Simulation summary

Formula; Space group; Case; Method; Remark; Computed bandgap [eV]; experimental value
tetragonal zinc oxide (ZnO); I4/m; -; r2SCAN; -; 1.52; ZnO (wurtzite, P63mc): band gap 3.37 eV (bulk)
tetragonal Mo₂CrRhN; P4/mmm; -; PBEsol; -; 0.00; -
monoclinic manganese antimony telluride (MnSb₂Te₄); C2/m; -; HSE06; -; 0.99; -
tetragonal Fe₂Co₅AlB₂; P4/mbm; -; HSE06; -; 0.00; -
monoclinic Li₃ReO₄; P2/c; -; HSE06; -; 1.09; -
tetragonal Ba₆Sn₂NBr; I4/m; -; r2SCAN; -; 0.41; -
monoclinic Hf₂ZnSi₂; C2/m; -; r2SCAN; -; 0.00; -
rhombohedral CaLa₂Ir; R3̄m; (112̄0)-oriented surface, 8.3 Å thick film; r2SCAN; -; 0.00; -
tetragonal InPb; P4/mmm; -; HISS; -; 0.00; InPb (phase not stated): band gap 0 eV (a metal, no gap)
RuInSn; P4/nmm; -; r2SCAN; -; 0.00; -
VₓSn₁₋ₓO₂ (x = 0.375); P4₂/mnm; disordered solid solution; HSE06; -; 2.74; -
orthorhombic NpAl₄; Imma; (100)-oriented surface, 6.6 Å thick film; PBEsol; not the ground state; 0.00; -